r2SCAN+rVV10 with HSE06 band edges predicts that monolayer ZrS2 stacked on monolayer ZrSSe (remark: this method failed a lab check: barrier for holes) has a band offset VBM(ZrSSe) − VBM(ZrS2) of 0.655 eV.
r2SCAN+SOC predicts that monoclinic C11H12O4 in Cc has a spin splitting ΔEVB of 0.00 meV and a spin splitting of the conduction band of 0.00 meV.
r2SCAN+rVV10 gives monoclinic ScInBr4 in C2/m a minimum Sc–Br interatomic distance of 2.60 Å and a minimum In–Br interatomic distance of 3.25 Å.
r²SCAN gives orthorhombic HoAgSe2 in P2_12_12_1 a formation enthalpy of -1.42 eV per atom.
r²SCAN predicts that the 99Ru Mössbauer effect in tetragonal Y2RuIr in P4/mmm has a Ru isomer shift relative to Ru metal of -0.20 mm/s, an e²qQ for Ru of 0.15 mm/s, an electric field gradient Vzz at Ru of 1.89 ×10²¹ V/m² and a ruthenium electric field gradient (EFG) asymmetry parameter of 0.00.
r²SCAN gives orthorhombic RbSm2CuS4 in Cmcm a maximum polar-mode LO frequency ωLO of 326 cm-1.
r2SCAN+SOC predicts that electron transport in monoclinic Bi2(SeO3)2(SeO4) in C2/c has an absolute Seebeck coefficient S(T = 600 K) at doping level N = 1e+18 cm⁻³ of -735 μV/K, an absolute Seebeck coefficient S(T = 600 K) at doping level N = 1e+19 cm⁻³ of -536 μV/K, an absolute Seebeck coefficient S(T = 600 K) at doping level N = 1e+20 cm⁻³ of -339 μV/K and an absolute Seebeck coefficient S(T = 600 K) at doping level N = 1e+21 cm⁻³ of -151 μV/K.
r²SCAN gives tetragonal rutile stannic oxide a shear modulus μ of 99 GPa and a Young's modulus (Y) of 256 GPa. In experiments on it, the shear modulus is 101.8 GPa (rutile) and the Young's modulus is 263 GPa (298 K).
r2SCAN with HSE06 band edges gives a vacancy on the oxygen sublattice (v_O) in orthorhombic LaV2O6(IO3) in Pbcm (Wyck. 4d, x/a = 0.48, y/b = 1.0, z/c = 0.25) a full width at half maximum of the emission band at room temperature for electron capture at charge +1 of 0.55 eV.
r2SCAN+rVV10 shifted to the HSE06 gap gives triclinic C28H22Cl4O4 in P-1 a static refractive index n(0) of 2.33, an electronic dielectric constant of 5.45, a zero-frequency electronic birefringence Δn(0) of 1.063, a Δn at 589 nm of 1.292 and a photon energy at which the direct absorption coefficient reaches 1 μm⁻¹ of 1.31 eV.
r²SCAN gives KCu3S2 in C2/m an rms displacement of K along the a axis at 298 K of 0.138 Å, a K rms displacement from equilibrium along b, ⟨u_b²⟩^(1/2), at 298 K of 0.134 Å, an rms vibrational amplitude of potassium in the c direction at 298 K of 0.138 Å, an rms displacement of Cu along the a axis at 298 K of 0.144 Å, a Cu rms displacement from equilibrium along b, ⟨u_b²⟩^(1/2), at 298 K of 0.143 Å and an rms vibrational amplitude of copper in the c direction at 298 K of 0.139 Å.
HSE predicts that BaCuF5 in Immm has an electronic dielectric constant of 2.67, a refraction index of 1.63, a Δn of 0.236, an optical reflectivity at photon energies below Eg of 0.058 and an optical polarizability of 8.20 Å³ per formula unit.